{"compound": "Cd4Te2SeS", "space_group": "I-42m", "method": "r2SCAN+rVV10 and r2SCAN", "maximum e_33 over all directions [C m⁻²]": 0.18, "maximum longitudinal piezoelectric strain coefficient [pC/N]": 4.5, "maximum piezoelectric strain constant in shear [pC/N]": 8.2, "abs(d_h) [pC/N]": 0.0, "max. longitudinal piezo voltage constant g [mV m/N]": 49.1, "(k_t²)_max [%]": 0.5}
{"compound": "K2Be2Si6O15", "space_group": "Cmc2_1, No. 36", "method": "r²SCAN", "maximum e_33 over all directions [C m⁻²]": 0.18, "maximum longitudinal piezoelectric strain coefficient [pC/N]": 2.5, "maximum piezoelectric strain constant in shear [pC/N]": 5.8, "abs(d_h) [pC/N]": 0.3, "max. longitudinal piezo voltage constant g [mV m/N]": 50.5, "(k_t²)_max [%]": 0.5}
{"compound": "Ag2CdGeS4", "space_group": "Pna2_1, No. 33", "method": "r²SCAN", "maximum e_33 over all directions [C m⁻²]": 0.41, "maximum longitudinal piezoelectric strain coefficient [pC/N]": 9.1, "maximum piezoelectric strain constant in shear [pC/N]": 15.7, "abs(d_h) [pC/N]": 1.2, "max. longitudinal piezo voltage constant g [mV m/N]": 102, "(k_t²)_max [%]": 2.0}
{"compound": "orthorhombic monopotassium phosphate", "method": "r²SCAN", "maximum e_33 over all directions [C m⁻²]": 0.08, "maximum longitudinal piezoelectric strain coefficient [pC/N]": 2.1, "maximum piezoelectric strain constant in shear [pC/N]": 3.0, "abs(d_h) [pC/N]": 1.2, "max. longitudinal piezo voltage constant g [mV m/N]": 51.8, "(k_t²)_max [%]": 0.2}
{"compound": "BaAlRuO6 (barium aluminum ruthenium oxide)", "space_group": "P312, No. 149", "method": "r2SCAN and HSE06", "maximum e_33 over all directions [C m⁻²]": 0.22, "maximum longitudinal piezoelectric strain coefficient [pC/N]": 1.9, "maximum piezoelectric strain constant in shear [pC/N]": 4.0, "abs(d_h) [pC/N]": 0.0, "max. longitudinal piezo voltage constant g [mV m/N]": 13.9, "(k_t²)_max [%]": 0.2}
{"compound": "CuZn2AlS4", "space_group": "I-42m", "method": "r²SCAN", "maximum e_33 over all directions [C m⁻²]": 0.17, "maximum longitudinal piezoelectric strain coefficient [pC/N]": 1.7, "maximum piezoelectric strain constant in shear [pC/N]": 3.1, "abs(d_h) [pC/N]": 0.0, "max. longitudinal piezo voltage constant g [mV m/N]": 23.0, "(k_t²)_max [%]": 0.3}
{"compound": "KB21H18", "space_group": "C2, No. 5", "method": "r²SCAN", "maximum e_33 over all directions [C m⁻²]": 0.06, "max. e31,f (clamped film) [C m⁻²]": 0.05, "largest energy harvesting figure of merit e_31,f²/ε [GPa]": 0.07}
{"compound": "AsOF", "space_group": "P2_1, No. 4", "method": "r2SCAN+rVV10 and r2SCAN", "maximum e_33 over all directions [C m⁻²]": 0.54, "maximum longitudinal piezoelectric strain coefficient [pC/N]": 15.8, "maximum piezoelectric strain constant in shear [pC/N]": 24.0, "abs(d_h) [pC/N]": 15.4, "max. longitudinal piezo voltage constant g [mV m/N]": 236, "(k_t²)_max [%]": 8.9}